Task: estimate the r2SCAN result for orthorhombic DyIrSi (dysprosium iridium silicide) (#62).
Answer: unscreened Drude plasma frequency ħω_p 2.77 eV, minimum Drude plasma frequency over polarization directions 2.33 eV, lowest plasmon energy 17.95 eV, total solar absorptance of an opaque surface 53 %, luminous transmittance T_lum for a 10 nm thin film 32 % and width of the hyperbolic frequency range 0.00 eV

Task: estimate the r2SCAN result for orthorhombic AgLa4GeO (#63).
Answer: unscreened Drude plasma frequency ħω_p 1.85 eV, minimum Drude plasma frequency over polarization directions 1.70 eV, lowest plasmon energy 11.39 eV, plasmonic quality factor −ε1/ε2 at 633 nm 0.20, total solar absorptance of an opaque surface 48 % and luminous transmittance T_lum for a 10 nm thin film 36 %

Q: What does r2SCAN give for rhombohedral Zr-Ni-Al compound ZrNi4Al3 (#166)?
A: The unscreened Drude plasma frequency ħω_p is 4.66 eV, the minimum Drude plasma frequency over polarization directions is 4.31 eV, the lowest plasmon energy is 17.17 eV, the plasmonic quality factor −ε1/ε2 at 633 nm is 0.18, the total solar absorptance of an opaque surface is 38 % and the luminous transmittance T_lum for a 10 nm thin film is 32 %.

Task: estimate the r²SCAN+rVV10 result for trigonal La3PTe2 (#164).
Answer: unscreened Drude plasma frequency ħω_p 3.66 eV, minimum Drude plasma frequency over polarization directions 3.57 eV, lowest plasmon energy 10.61 eV, total solar absorptance of an opaque surface 60 %, luminous transmittance T_lum for a 10 nm thin film 73 % and width of the hyperbolic frequency range 0.00 eV

Task: estimate the r²SCAN+rVV10 result for orthorhombic La3SnO (lanthanum tin oxide) (#65).
Answer: unscreened Drude plasma frequency ħω_p 2.92 eV, minimum Drude plasma frequency over polarization directions 2.45 eV, lowest plasmon energy 8.85 eV, plasmonic quality factor −ε1/ε2 at 633 nm 0.04, total solar absorptance of an opaque surface 45 % and luminous transmittance T_lum for a 10 nm thin film 31 %

Q: What does r2SCAN give for Mg3Pt4Al7 (C2/m)?
A: The unscreened Drude plasma frequency ħω_p is 4.79 eV, the minimum Drude plasma frequency over polarization directions is 3.78 eV, the lowest plasmon energy is 17.12 eV, the plasmonic quality factor −ε1/ε2 at 633 nm is 0.70, the total solar absorptance of an opaque surface is 28 % and the luminous transmittance T_lum for a 10 nm thin film is 22 %.

Q: What does r2SCAN give for orthorhombic TaV3C2 (tantalum vanadium carbide) (#74)?
A: The unscreened Drude plasma frequency ħω_p is 3.87 eV, the minimum Drude plasma frequency over polarization directions is 3.65 eV, the lowest plasmon energy is 22.32 eV, the total solar absorptance of an opaque surface is 43 %, the luminous transmittance T_lum for a 10 nm thin film is 22 % and the width of the hyperbolic frequency range is 0.00 eV.

Q: What does r2SCAN give for orthorhombic Ca-Pt-Au compound Ca4PtAu3 (#25)?
A: The unscreened Drude plasma frequency ħω_p is 4.29 eV, the minimum Drude plasma frequency over polarization directions is 3.47 eV, the lowest plasmon energy is 8.27 eV, the total solar absorptance of an opaque surface is 46 %, the luminous transmittance T_lum for a 10 nm thin film is 38 % and the width of the hyperbolic frequency range is 0.00 eV.

Q: What does r2SCAN give for YPd6Au6 (Immm)?
A: The unscreened Drude plasma frequency ħω_p is 4.70 eV, the minimum Drude plasma frequency over polarization directions is 4.63 eV, the plasmonic quality factor −ε1/ε2 at 633 nm is 0.37, the total solar absorptance of an opaque surface is 36 %, the luminous transmittance T_lum for a 10 nm thin film is 28 % and the width of the hyperbolic frequency range is 0.00 eV.

Q: What does r2SCAN give for tetragonal Cr-Ir compound CrIr8 (#139)?
A: The unscreened Drude plasma frequency ħω_p is 7.21 eV, the minimum Drude plasma frequency over polarization directions is 6.98 eV, the plasmonic quality factor −ε1/ε2 at 633 nm is 0.30, the total solar absorptance of an opaque surface is 24 %, the luminous transmittance T_lum for a 10 nm thin film is 9 % and the width of the hyperbolic frequency range is 0.00 eV.

Task: estimate the r2SCAN result for ScNi9Ge2 (P4/mmm).
Answer: unscreened Drude plasma frequency ħω_p 2.67 eV, minimum Drude plasma frequency over polarization directions 2.47 eV, lowest plasmon energy 16.87 eV, plasmonic quality factor −ε1/ε2 at 633 nm 0.43, total solar absorptance of an opaque surface 37 % and luminous transmittance T_lum for a 10 nm thin film 21 %

Q: What does r2SCAN give for hexagonal Mg-Ni-Pd-Ga compound Mg3NiPd2Ga3 (#189)?
A: The unscreened Drude plasma frequency ħω_p is 5.61 eV, the minimum Drude plasma frequency over polarization directions is 5.44 eV, the lowest plasmon energy is 14.39 eV, the plasmonic quality factor −ε1/ε2 at 633 nm is 1.1, the total solar absorptance of an opaque surface is 28 % and the luminous transmittance T_lum for a 10 nm thin film is 29 %.

Task: estimate the r²SCAN+rVV10 result for Y6SbTe3Se2 (C2/m).
Answer: unscreened Drude plasma frequency ħω_p 3.34 eV, minimum Drude plasma frequency over polarization directions 2.58 eV, lowest plasmon energy 16.08 eV, plasmonic quality factor −ε1/ε2 at 633 nm 0.17, total solar absorptance of an opaque surface 51 % and luminous transmittance T_lum for a 10 nm thin film 67 %

Q: What does r2SCAN give for trigonal ordered Ba0.5Ca0.5PdAs (#164)?
A: The unscreened Drude plasma frequency ħω_p is 4.60 eV, the minimum Drude plasma frequency over polarization directions is 1.71 eV, the lowest plasmon energy is 3.25 eV, the optical transparency window width ΔE above the plasmon is 0.00 eV, the total solar absorptance of an opaque surface is 50 % and the luminous transmittance T_lum for a 10 nm thin film is 52 %.

Q: What does r2SCAN give for θ-dinickel silicide (#194)?
A: The unscreened Drude plasma frequency ħω_p is 5.66 eV, the minimum Drude plasma frequency over polarization directions is 4.76 eV, the lowest plasmon energy is 19.80 eV, the plasmonic quality factor −ε1/ε2 at 633 nm is 0.18, the total solar absorptance of an opaque surface is 43 % and the luminous transmittance T_lum for a 10 nm thin film is 36 %.
As measured, Ni2Si (Pnma) has a plasma energy of 2.4 eV (optical).

Q: What does r2SCAN give for Ca4Au9Al13 (P-6m2)?
A: The unscreened Drude plasma frequency ħω_p is 3.93 eV, the minimum Drude plasma frequency over polarization directions is 2.81 eV, the lowest plasmon energy is 13.34 eV, the plasmonic quality factor −ε1/ε2 at 633 nm is 1.0, the total solar absorptance of an opaque surface is 31 % and the luminous transmittance T_lum for a 10 nm thin film is 37 %.